Cr<sub>2</sub>Se<sub>2</sub>BrCl (Pmm2) by r²SCAN+rVV10 → unit cell volume 134.9 Å³, number of formula units Z 1
WMo<sub>2</sub>S<sub>2</sub>Se<sub>2</sub>Te<sub>2</sub> (P3m1) by r²SCAN+D3(BJ) → unit cell volume 195.2 Å³, number of atoms in the cell 9, volume per atom 21.69 Å³
Na3LiBr4 (Cmmm) by r²SCAN+rVV10 → unit cell volume 389.1 Å³, number of atoms in the cell 16
Cs2AgInCl6 double perovskite (Fm-3m) by LDA → unit cell volume 1056 Å³, number of atoms in the cell 40
AuGa2 (Fm-3m) by RPBE → unit cell volume (Z = 4) 247.8 Å³
YSc<sub>2</sub>ZnN (P4/mmm) by GGA-PBEsol → unit cell volume (Z = 1) 90.08 Å³
Ac<sub>2</sub>PuO<sub>6</sub> (Pnnm) by r²SCAN+U → unit cell volume 360.9 Å³, number of formula units Z 2
MgZn<sub>2</sub>S<sub>3</sub> (P-3m1) by r²SCAN → unit cell volume (Z = 2) 200.0 Å³
TiCoIr (Imma) by r²SCAN → unit cell volume (12 atoms) 165.5 Å³
ScWN<sub>3</sub> (Pmc2<sub>1</sub>) by PET-MAD-S 1.6 (machine-learned potential) → unit cell volume (Z = 2) 118.3 Å³, volume per atom 11.83 Å³
Zr<sub>2</sub>TiPdNi<sub>3</sub>P<sub>4</sub> (Pm) by r²SCAN → unit cell volume 161.4 Å³, number of formula units Z 1
ScW<sub>5</sub>Pt<sub>2</sub> (P4/mmm) by GGA-PBE → unit cell volume (8 atoms) 134.1 Å³
Ag2HgSnSe4 (Pmn21) by PET-OMAD-S+D3(BJ) (machine-learned potential) → unit cell volume (Z = 2) 420.4 Å³, volume per atom 26.28 Å³
ScSn (Cmcm) by r²SCAN → unit cell volume 189.9 Å³, number of formula units Z 4
MgRh<sub>3</sub>H (Pm-3m) by r²SCAN → unit cell volume 59.40 Å³, number of formula units Z 1, volume per atom 11.88 Å³
CaAgAsO4 (I-4) by vdW-DF-cx (remark: doubtful: it relaxed to a cell whose proportions differ from the given one's by over 8%) → unit cell volume 246.4 Å³, number of atoms in the cell 14, volume per atom 17.60 Å³